Simulation summary

According to PET-OMat-S (machine-learned potential), Pd3NbTa (P4mm) has a conventional cell volume of 164.2 Å³ and a number of atoms in the cell of 10.
According to r2SCAN, Cu9Mn3Gd2P7 (P-6) has a volume of the unit cell (Z = 1) of 298.8 Å³.
At the vdW-DF-C09 level, BiSbSeTe2 (R3m) shows a cell volume (hexagonal axes, Z = 3) of 472.8 Å³ and a volume per atom of 31.52 Å³.
At the r2SCAN level, InMg2Ca6 (P-3m1) shows a unit cell volume (Z = 1) of 305.9 Å³.
According to PET-MAD-S 1.6 (machine-learned potential), Rb2NaHgF6 (I4/m) has a unit cell volume of 337.4 Å³ and a number of formula units Z of 2.
At the r2SCAN level, ZnBe2Br6 (C222) shows a volume of the unit cell of 614.7 Å³ and a number of formula units Z of 2.
According to r2SCAN, Y2TeSe2 (R-3m) has a unit cell volume (hexagonal axes, Z = 3) of 478.2 Å³.
At the SevenNet-l3i5 (machine-learned potential) level, CuLaO3 (Ama2) shows a conventional cell volume (Z = 4) of 283.3 Å³.
According to TM, GaNb4O8 (F-43m) has a unit-cell volume of 618.9 Å³, a number of atoms in the cell of 52 and a volume per atom of 11.90 Å³.
At the r2SCAN level, AmBaO3 (C2/c) shows a conventional cell volume of 334.2 Å³ and a number of formula units Z of 4.
According to r2SCAN+rVV10, Ba5Sb3 (P6_3/mcm) has a unit cell volume of 679.8 Å³ and a number of atoms in the cell of 16.
According to r2SCAN, SnIn2La (P4/mmm) has a conventional cell volume of 109.4 Å³ and a number of formula units Z of 1.